| compound | space group | system | functional | remark | result |
|---|---|---|---|---|---|
| Pd3PtZnCd | I4/mmm | - | PET-OMat-S (machine-learned potential) | - | formation energy -0.31 eV/atom |
| Ni2GaO4 | #141 | Co replacing Ni (CoNi), site fraction 1/8 | r2SCAN+rVV10 | doubtful: it includes the strain energy of another functional's geometry | substitution energy -0.79 eV |
| LaRhAsN | #129 | - | r²SCAN | - | states at the Fermi level 0.37 per eV per atom |
| Hf3TaN (111) surface | #221 | top layer N, then Hf3Ta and, on the other side, top layer Hf3Ta, then N | r²SCAN | - | mean surface energy 2.52 J/m²; mean tensile surface stress averaged over directions 0.9 N/m |
| Na2Mg(SO4)2·16H2O | #2 | - | r2SCAN+rVV10 | - | field gradient Vzz (Na) -0.42 ×10²¹ V/m²; field gradient's asymmetry (Na) 0.78; quadrupole coupling size (Na) 1.05 MHz; highest NQR line (Na) 0.577 MHz; field gradient Vzz (Mg) 0.81 ×10²¹ V/m²; field gradient's asymmetry (Mg) 0.13 |
| BaAuScSe3 | #11 | - | HSE | - | theoretical band gap 0.90 eV |
| CaNiAuSi2 | #119 | - | r²SCAN | - | interband ε2 (3 eV) 11; interband ε2 (5 eV) 7.1 |
| La3Rh4Bi2Sb2 | #164 | - | r²SCAN | - | states at the Fermi level per eV per atom of its element (La 5d) 0.31; states at the Fermi level per eV per atom of its element (La 4f) 0.070; states at the Fermi level per eV per atom of its element (Rh 4d) 0.46; states at the Fermi level per eV per atom of its element (Bi 6s) 0.023; states at the Fermi level per eV per atom of its element (Bi 6p) 0.60; states at the Fermi level per eV per atom of its element (Sb 5s) 0.021 |